Crystal & Symmetry & Case & Theory & Remark & Result & observed \\
\hline
double-layer NbFeTe$_{3}$ & - & - & r2SCAN+rVV10 & - & normal stiffness 48.2 GPa/nm; shear stiffness 22.6 GPa/nm; gap between the layers' outermost nuclei 2.669 Å & - \\
manganese diselenide (MnSe$_{2}$) & R-3m, No. 166 & - & HSE06 hybrid DFT & - & theoretical band gap 0.00 eV & - \\
thorium(IV) sulfide (ThS$_{2}$) & P6$_{3}$/mmc, No. 194 & (0001) surface plane & r2SCAN+D4 & - & surface energy 0.11 J/m2 & - \\
ThH2-structured Pt$_{2}$Si(112) with a Sn(100) overlayer & - & - & r2SCAN+rVV10 & this method failed its lab check & work of separation 1.73 J/m²; work of adhesion (at most twice the metal's surface energy) 1.19 J/m²; contact angle 0 degrees & - \\
CsVS3 & P-1 & - & r2SCAN+rVV10 & - & electron density of states mass 7.8 m_e; effective density of conduction states at 300 K 5.5e+20 per cm³; distance to the next conduction band of its spin 0.02 eV; hole mass 2.2 m_e; hole density of states mass 3.5 m_e; effective density of valence states at 300 K 1.7e+20 per cm³ & - \\
GaZnCuSe$_{3}$ & Cm, No. 8 & - & HSE06 with spin–orbit coupling & - & undoped conductivity over relaxation time (best conducting, 600 K) 7.1e-05 ×10¹⁸ per Ω m s; undoped conductivity over relaxation time (best conducting, 900 K) 0.0057 ×10¹⁸ per Ω m s; undoped conductivity over relaxation time (second, 600 K) 4.8e-05 ×10¹⁸ per Ω m s; undoped conductivity over relaxation time (second, 900 K) 0.0038 ×10¹⁸ per Ω m s; undoped conductivity over relaxation time (third, 600 K) 3.8e-05 ×10¹⁸ per Ω m s; undoped conductivity over relaxation time (third, 900 K) 0.0030 ×10¹⁸ per Ω m s & - \\
Pd$_{2}$BiO$_{4}$ & I4$_{1}$/a, No. 88 & - & r2SCAN meta-GGA & - & states at the Fermi level 0.56 per eV per atom & - \\
Rh3Pt5 & P4/mmm & - & r2SCAN meta-GGA & - & elastic constant (C11) 415 GPa; elastic constant (C12) 159 GPa; elastic constant (C13) 204 GPa; elastic constant (C33) 345 GPa; elastic constant (C44) 119 GPa; elastic constant (C66) 78.5 GPa & - \\
PdCuZn & P21/m & - & r2SCAN meta-GGA & - & absorption of a small sphere in water (400 to 700 nm) 24 μm²/μm³; absorption of a small sphere in water (700 to 1350 nm) 4.4 μm²/μm³ & - \\
CaAuSb & - & (10-10) film, about 8 Å thick & r2SCAN meta-GGA & - & electron affinity 4.12 eV & - \\
Ra2AcAg5S6 & C2/m & - & r2SCAN+rVV10 & - & band centre from the valence band top (filled shells, S 3p) -2.46 eV & - \\
iron trifluoride (FeF$_{3}$) & I4$_{1}$/amd, No. 141 & - & r2SCAN+U & - & formation energy -2.48 eV/atom & FeF3 (trigonal, R-3c): formation enthalpy -1042 kJ/mol \\